DFT results

LaAsSe (P21/m, #11)
functional: r2SCAN+rVV10
CIE L*: 66
CIELAB a*: 1
CIELAB b*: -5
CIELAB chroma: 5

Sb31Ge17Te52 glass
functional: r2SCAN with HSE06's shift
remark: a learned potential made the glass; this method failed a lab check: Tauc gap, between like materials
calculated Tauc bandgap Eg: 0.530 eV

NiCo2Ru (P4/mmm, #123)
functional: DFT-HSE06
DOS near EF (about ±0.4 eV): 0.392 states/eV per atom
spin polarisation near the Fermi level: -43.52 %
maximum site-projected spin moment: 2.182 μB

ZnPd2Ti3 (P4mm, #99)
functional: DFT-PBEsol
K0: 150 GPa

CdHgS2 (R3m, #160)
functional: r2SCAN+rVV10 and r2SCAN
remark: signs depend on the cell's orientation
piezoelectric charge constant (d15): -12.6 pC/N
piezoelectric charge constant (d22): -10.9 pC/N
piezoelectric charge constant (d31): -5.9 pC/N
piezoelectric charge constant (d33): 12.1 pC/N

Si3Ge(112) [diamond structure (110)] on top of CuGaS2(110)
functional: DFT-HSE06
remark: not checked against measurements
Ev(film) - Ev(substrate): 1.16 eV

Zn3Ru2La4 (C2/m, #12)
functional: DFT-r2SCAN
Im ε_inter at ħω = 0.5 eV: 59
Im ε_inter at ħω = 0.75 eV: 39
Im ε_inter at ħω = 1 eV: 29
Im ε_inter at ħω = 1.25 eV: 25
Im ε_inter at ħω = 1.5 eV: 21
Im ε_inter at ħω = 2 eV: 19

ZnCdTe2(110) surface (Pmc21, #26), 3.8 Å film
functional: DFT-HSE06
surface ionization energy: 5.9 eV

Sc4As3Se (Cmmm, #65)
functional: DFT-r2SCAN
average Bader charge of Sc: 1.67 e
average Bader charge of As: -1.75 e
average Bader charge of Se: -1.43 e

Ba2P7Br (P21/m), holes
functional: r2SCAN + SOC
largest ratio of power factor to scattering time at room temperature: 13 ×10¹⁰ W/(m K² s)
largest ratio of power factor to scattering time at 600 K: 27 ×10¹⁰ W/(m K² s)
largest ratio of power factor to scattering time at 900 K: 33 ×10¹⁰ W/(m K² s)

Zr3Ni4Si2 (P-62m)
functional: DFT-r2SCAN
CIE L*: 81
CIELAB a*: -4
CIELAB b*: 12
CIELAB chroma: 13

ytterbium(II) bromide(010) surface (Pnnm, #58), 10.1 Å film
functional: SCAN+rVV10
remark: 4f levels left out
surface ionization energy: 7.7 eV

amorphous In38Ga33Zn29 oxide
functional: r2SCAN+rVV10
remark: a learned potential made the glass; this method failed its lab check; its conductivities tend to be low
κAF(300 K): 0.801 W m⁻¹ K⁻¹
thermal diffusivity a (T = 300 K): 0.309 mm²/s

PuBa5N4H2 (Amm2, #38)
functional: DFT-r2SCAN
electron band mass: 2.40 m0

CsCdBr3 (P63/mmc), Li on Cd's site
functional: r2SCAN+rVV10 with HSE06 band edges
remark: further charges may be stable
(-/0) defect level above the top of the valence band: 1.21 eV
(-/0) defect level below the bottom of the conduction band: 2.91 eV

Sr3Cu8Sn4 (P63mc)
functional: DFT-r2SCAN
remark: metallic, and in good metals electrons carry most of the heat
Pugh's ductility index (B/G): 1.96
longitudinal acoustic velocity: 4.03 km/s
S-wave velocity VS: 2.22 km/s
Debye velocity: 2.48 km/s
Debye temperature θD: 274 K
κ_min: 0.65 W m⁻¹ K⁻¹

In2Cu5Mn (P4/mmm, #123)
functional: DFT-r2SCAN
largest sphere-integrated spin magnetisation: 3.96 μB

Ac3NiAl2O9 (P-3m1)
functional: r2SCAN+U
abs(m_spin) on Ni (SOC): 1.28 μB
net spin magnetisation including spin-orbit coupling: 1.00 μB per formula unit

AlGeO3 (P-31m), at 10 GPa
functional: DD-r2SCANH
calculated direct gap Eg,dir: 7.235 eV

PbLaBi3Nb2O11Te (P21)
functional: DFT-r2SCAN
K0: 75 GPa

PtScP (Pnma, #62)
functional: HSE06 + SOC
a-axis Seebeck coefficient αa (undoped, T = 300 K): -23 μV/K
a-axis Seebeck coefficient αa (undoped, T = 600 K): -45 μV/K
a-axis Seebeck coefficient αa (undoped, T = 900 K): -56 μV/K
undoped b-axis Seebeck coefficient at room temperature: 2 μV/K
undoped b-axis Seebeck coefficient at 600 K: -2 μV/K
undoped b-axis Seebeck coefficient at 900 K: -8 μV/K

α-lithium amidoborane
functional: DFT-HSE06
calculated min. direct gap: 6.14 eV
calculated Eg (with SOC): 5.67 eV

Ir2AgS4 (Fd-3m, #227)
functional: DFT-r2SCAN
R at λ = 450 nm: 35 %
R at λ = 550 nm: 31 %
R at λ = 633 nm: 28 %
R at λ = 650 nm: 27 %

AuPd5Mg4 (P4/mmm, #123)
functional: AM05
calculated band gap: 0.0 eV